Simulation summary

With r2SCAN+rVV10 with HSE06 band edges, we obtain for the MoSe₂(0001) [P6₃/mmc]/Tb₂O₂Te(101) [I4/mmm] heterointerface (remark: 4f levels left out) a band offset VBM(MoSe₂) − VBM(Tb₂O₂Te) of -0.98 eV and a band offset CBM(MoSe₂) − CBM(Tb₂O₂Te) of -1.34 eV. With r2SCAN+rVV10 with HSE06 band edges, we obtain for the CaF₂(110) [Fm3̄m]/Sc₂Se₃(001) [Fddd] heterointerface a band offset VBM(CaF₂) − VBM(Sc₂Se₃) of -5.19 eV and a band offset CBM(CaF₂) − CBM(Sc₂Se₃) of 3.05 eV. Calculations on the GaN(100) [F4̄3m]/Ba₅Sb₄(001) [Cmce] heterointerface with r2SCAN+rVV10 with HSE06 band edges yield a band offset VBM(GaN) − VBM(Ba₅Sb₄) of -1.23 eV and a band offset CBM(GaN) − CBM(Ba₅Sb₄) of 1.06 eV. Calculations on the GaN(110) [F4̄3m]/BaF₂(110) [Fm3̄m] heterointerface, fit 2 with r2SCAN+rVV10 with HSE06 band edges yield a band offset VBM(GaN) − VBM(BaF₂) of 3.68 eV and a band offset CBM(GaN) − CBM(BaF₂) of -2.15 eV. Calculations on the MoSe₂(0001) [P6₃/mmc]/Ba₅Ta₄O₁₅(0001) [P3̄m1] heterointerface with r2SCAN+rVV10 with HSE06 band edges yield a band offset VBM(MoSe₂) − VBM(Ba₅Ta₄O₁₅) of 0.76 eV and a band offset CBM(MoSe₂) − CBM(Ba₅Ta₄O₁₅) of -2.18 eV. With r2SCAN+rVV10 with dielectric-dependent hybrid r2SCAN band edges, we obtain for the InAs(100) [F4̄3m]/AlSb(100) [F4̄3m] heterointerface, fit 2 a band offset VBM(InAs) − VBM(AlSb) of -0.12 eV. Experiment gives the interface of AlSb with InAs a valence band offset of 0.13 eV (in size). With r2SCAN+rVV10 with HSE06 band edges, we obtain for the Cs₂SnCl₆(110) [Fm3̄m]/NaO(101̄0) [P6̄2m] heterointerface a band offset VBM(Cs₂SnCl₆) − VBM(NaO) of -2.00 eV and a band offset CBM(Cs₂SnCl₆) − CBM(NaO) of -2.06 eV. Calculations on Ia-3 Gd2O3(110) on Ia-3 Y2O3(110) with r2SCAN+rVV10 with HSE06 band edges (remark: 4f levels left out) yield a band offset VBM(Gd₂O₃) − VBM(Y₂O₃) of 0.192 eV and a band offset CBM(Gd₂O₃) − CBM(Y₂O₃) of -0.0948 eV. Calculations on the PtO₂(110) [Pnnm]/Cu₂CdSnTe₄(001) [I4̄2m] heterointerface with r2SCAN+rVV10 with HSE06 band edges yield a band offset VBM(PtO₂) − VBM(Cu₂CdSnTe₄) of -0.910 eV and a band offset CBM(PtO₂) − CBM(Cu₂CdSnTe₄) of 0.691 eV. With r2SCAN+rVV10 with HSE06 band edges, we obtain for the Ca₄P₂O(001) [I4/mmm]/GeAsSe(001) [Pnna] heterointerface a band offset VBM(Ca₄P₂O) − VBM(GeAsSe) of 1.01 eV and a band offset CBM(Ca₄P₂O) − CBM(GeAsSe) of 0.77 eV. Calculations on Pnma CaSnO3(010) on Pnma Ca2GeO4(010) with r2SCAN+rVV10 with HSE06 band edges yield a band offset VBM(CaSnO₃) − VBM(Ca₂GeO₄) of -0.0673 eV and a band offset CBM(CaSnO₃) − CBM(Ca₂GeO₄) of -1.31 eV. With r2SCAN+rVV10 with HSE06 band edges, we obtain for Pmn21 Cu2MgSiS4(010) on I-42m Cu2CdSiTe4(103) a band offset VBM(Cu₂MgSiS₄) − VBM(Cu₂CdSiTe₄) of -1.04 eV and a band offset CBM(Cu₂MgSiS₄) − CBM(Cu₂CdSiTe₄) of 0.929 eV. With r2SCAN+rVV10 with HSE06 band edges, we obtain for the Zn₃P₂(101) [P4₂/nmc]/PrNbO₄(221̄) [C2/c] heterointerface (remark: 4f levels left out) a band offset VBM(Zn₃P₂) − VBM(PrNbO₄) of 3.47 eV and a band offset CBM(Zn₃P₂) − CBM(PrNbO₄) of -0.594 eV. Calculations on Pna21 ZnGeN2(010) on P4/nmm WO3(001) with r2SCAN+rVV10 with HSE06 band edges yield a band offset VBM(ZnGeN₂) − VBM(WO₃) of 1.61 eV and a band offset CBM(ZnGeN₂) − CBM(WO₃) of 3.21 eV. With r2SCAN+rVV10 with HSE06 band edges, we obtain for the AgCl(110) [Fm3̄m]/Al₂O₃(100) [C2/m] heterointerface a band offset VBM(AgCl) − VBM(Al₂O₃) of 1.71 eV and a band offset CBM(AgCl) − CBM(Al₂O₃) of -2.57 eV. With r2SCAN+rVV10 with HSE06 band edges, we obtain for the SrF₂(111) [Fm3̄m]/SiO₂(001) [P4₁2₁2] heterointerface a band offset VBM(SrF₂) − VBM(SiO₂) of -0.647 eV and a band offset CBM(SrF₂) − CBM(SiO₂) of 0.869 eV.